Calculated properties

We ran r2SCAN on the (101) surface of PrCuSb2 [P4/nmm] (ending in Sb over CuSb) and found that its work function is 4.36 eV. We ran r2SCAN on cubic CrAsS [P2$_{1}$3] and found that its magnetisation is 0.66 T. We ran r2SCAN on tetragonal Ta$_{4}$NiSi [P4/mcc] and found that its unscreened plasma energy of free electrons is 2.56 eV, its least unscreened plasma energy over polarisations is 2.11 eV, its lowest plasmon is 20.90 eV, its sunlight absorbed by an opaque piece is 42 %, its daylight through a 10 nm film is 18 % and its width of hyperbolic range is 0.00 eV. We ran r2SCAN+rVV10 shifted to the HSE06 gap on triclinic RbTiSe$_{3}$ [P$\bar{1}$] and found that its refractive index at long wavelengths is 2.69, its electronic permittivity is 7.21, its refractive index at 589 nm is 3.51, its birefringence at long wavelengths is 0.702, its birefringence at 589 nm is 1.985 and its onset of direct absorption at 1 per μm is 1.76 eV.